{"compound": "Cu3Au-type MnZn3", "method": "PET-OMat-S (machine-learned potential)", "remark": "not the ground state", "conventional cell volume [Å³]": 51.74, "number of atoms in the cell": 4, "volume per atom [Å³]": 12.94}
{"compound": "monoclinic ZrPtS4", "space_group": "#10", "method": "r2SCAN+D3(BJ)", "conventional cell volume [Å³]": 123.7, "number of atoms in the cell": 6}
{"compound": "tetragonal CaCuSi3", "space_group": "#107", "method": "PET-MAD-S 1.6 (machine-learned potential)", "conventional cell volume [Å³]": 167.8, "number of formula units Z": 2}
{"compound": "CaZrN2", "space_group": "R-3m", "method": "r2SCAN+SOC", "conventional cell volume (hexagonal axes) [Å³]": 159.3, "number of atoms in the cell": 12, "volume per atom [Å³]": 13.27}
{"compound": "orthorhombic Sr3InP3", "space_group": "#62", "method": "hybrid DFT (HSE06)", "conventional cell volume [Å³]": 776.2, "number of atoms in the cell": 28}
{"compound": "Föppl-structure lithium peroxide", "method": "DFT (LDA)", "conventional cell volume [Å³]": 60.24, "number of atoms in the cell": 8}
{"compound": "trigonal CdZnSSe", "space_group": "#156", "method": "DFT (PBE)", "conventional cell volume [Å³]": 99.35, "number of formula units Z": 1, "volume per atom [Å³]": 24.84}
{"compound": "tetragonal Ta4W5", "space_group": "#139", "method": "hybrid DFT (HSE06)", "conventional cell volume (Z = 2) [Å³]": 299.9, "volume per atom [Å³]": 16.66}
{"compound": "trigonal Al2InN3", "space_group": "#164", "method": "PET-OMat-S (machine-learned potential)", "conventional cell volume [Å³]": 119.2, "number of formula units Z": 2, "volume per atom [Å³]": 9.930}
{"compound": "half-Heusler MnPtSn", "method": "DFT (PBE)", "conventional cell volume [Å³]": 239.4, "number of atoms in the cell": 12}
{"compound": "rhombohedral Ga3Al2N3P2", "space_group": "#160", "method": "HISS", "conventional cell volume (hexagonal axes) [Å³]": 423.4, "number of atoms in the cell": 30}
{"compound": "SnSi2CO8", "space_group": "P-4m2", "method": "DFT (LDA)", "conventional cell volume (12 atoms) [Å³]": 201.3}
{"compound": "rhombohedral PtNi2Al4", "space_group": "#166", "method": "DFT (r2SCAN)", "conventional cell volume (hexagonal axes, Z = 3) [Å³]": 315.8}
{"compound": "Au2InGaSe4", "space_group": "I-42m", "method": "r2SCAN+SOC", "conventional cell volume [Å³]": 415.4, "number of formula units Z": 2}
{"compound": "orthorhombic Mg2GaGe", "space_group": "#38", "method": "SCAN", "conventional cell volume (Z = 2) [Å³]": 156.0}
{"compound": "monoclinic NbWMoC3", "space_group": "#8", "method": "DFT (r2SCAN)", "conventional cell volume (Z = 2) [Å³]": 129.1, "volume per atom [Å³]": 10.76}
{"compound": "rhombohedral Ga2Al3As4Bi", "space_group": "#160", "method": "GFN1-xTB (tight binding)", "conventional cell volume (hexagonal axes) [Å³]": 753.7, "number of formula units Z": 3}
{"compound": "rhombohedral MgCd2InPd6Si2", "space_group": "#160", "method": "HSE03", "conventional cell volume (hexagonal axes, Z = 3) [Å³]": 593.1, "volume per atom [Å³]": 16.48}
{"compound": "rhombohedral AgTlSe2", "space_group": "#166", "method": "MACE-MPA-0 (machine-learned potential)", "conventional cell volume (hexagonal axes, Z = 3) [Å³]": 285.8}
{"compound": "rhombohedral HfZrRh2P2", "space_group": "#160", "method": "DFT (PBEsol)", "conventional cell volume (hexagonal axes, 18 atoms) [Å³]": 310.0}
{"compound": "CsRbSe", "space_group": "Pnma", "method": "r2SCAN+rVV10", "conventional cell volume [Å³]": 480.8, "number of atoms in the cell": 12, "volume per atom [Å³]": 40.07}
{"compound": "triclinic Zn3P2O8", "space_group": "#2", "method": "hybrid DFT (HSE06)", "conventional cell volume [Å³]": 148.6, "number of formula units Z": 1, "volume per atom [Å³]": 11.43}
{"compound": "KCa2CeBr8", "space_group": "P2/m", "method": "r2SCAN+U", "conventional cell volume (Z = 1) [Å³]": 430.2}
{"compound": "tetragonal La5YAu4Zn2", "space_group": "#107", "method": "DFT (PBEsol)", "conventional cell volume [Å³]": 598.4, "number of atoms in the cell": 24}
{"compound": "tetragonal BaMg7Hg2", "space_group": "#123", "method": "DFT (PBEsol)", "conventional cell volume [Å³]": 239.8, "number of atoms in the cell": 10}
{"compound": "perovskite YTiO3", "space_group": "Pnma", "method": "revPBE", "conventional cell volume (Z = 4) [Å³]": 238.0, "volume per atom [Å³]": 11.90}
{"compound": "Ruddlesden-Popper Ba3Zr2S7", "space_group": "#136", "method": "LAK", "conventional cell volume [Å³]": 1329, "number of formula units Z": 4, "volume per atom [Å³]": 27.68}
{"compound": "monoclinic GaAl5As5P", "space_group": "#6", "method": "DFT (PBE)", "conventional cell volume (Z = 1) [Å³]": 277.2}
{"compound": "anatase-type zirconium dioxide", "space_group": "#141", "method": "DFT (PBEsol)", "conventional cell volume (12 atoms) [Å³]": 170.7}
{"compound": "orthorhombic Hg3ZnTe4", "space_group": "#38", "method": "PET-OMat-S (machine-learned potential)", "conventional cell volume [Å³]": 560.3, "number of formula units Z": 2}
{"compound": "monoclinic MnRu3Ga2", "space_group": "#10", "method": "SevenNet-l3i5 (machine-learned potential)", "conventional cell volume (Z = 1) [Å³]": 82.16, "volume per atom [Å³]": 13.69}
{"compound": "trigonal LaAgOSe", "space_group": "#156", "method": "DFT (r2SCAN)", "conventional cell volume (Z = 1) [Å³]": 94.26}